First-principles data

## Ce2PaUN4 (space group P2/m, #10)
r2SCAN results
magnitude of the spin contribution to the cerium magnetic moment in the presence of SOC: 0.59 Bohr magnetons
magnitude of the spin contribution to the uranium magnetic moment in the presence of SOC: 1.10 Bohr magnetons

## ScRuPdIn (space group F-43m, #216)
r2SCAN results
Im ε_inter at ħω = 3 eV: 15
Im ε_inter at ħω = 5 eV: 8.4

## Hf2Zr2CN3 (space group P-3m1, #164)
PBEsol results
bulk modulus B_0: 260 GPa

## Rb2ZrBr6 (space group Fm-3m, #225)
r2SCAN results
ΔH_f: -2.0 eV/atom

## InGaSSe (space group R3m, #160), -0.8% biaxial strain in the (0001) plane
rVV10 results
atomic volume: 26 Å^3/atom

## Sr4LaAg5 (space group P4/mmm)
r2SCAN results
La–Ag nearest-neighbor distance: 3.25 angstrom
Sr–Ag nearest-neighbor distance: 3.35 angstrom

## (SF3)(BF4) (space group Pnma, #62)
r2SCAN results
ΔH_f: -2.4 eV/atom
expt.: (SF3)(BF4) (phase not stated): formation enthalpy -2025 kJ/mol (298 K)

## CrSn2F6 (space group P-1, #2)
r2SCAN + spin-orbit coupling results
magnetic anisotropy energy density: 0.42 MJ/m³
magnetic anisotropy energy (MAE): 0.36 meV per magnetic atom